BaPdBi (space group P63/mmc) | r²SCAN+rVV10 | Im ε_inter at ħω = 3 eV: 4.5 | Im ε_inter at ħω = 5 eV: 5.4
Ru₅NbTa₄ (space group P4/mmm) | r²SCAN | Im ε_inter at ħω = 3 eV: 28 | Im ε_inter at ħω = 5 eV: 16